Calculated properties

Hf<sub>2</sub>WSe<sub>3</sub>Te<sub>3</sub> [P3m1, trigonal] / HSE06 / computed band gap 0.00 eV
gallium aluminum phosphide GaAl<sub>5</sub>P<sub>6</sub> [P-4m2, tetragonal], at 3 GPa / evGW@r²SCAN / computed smallest direct gap 2.448 eV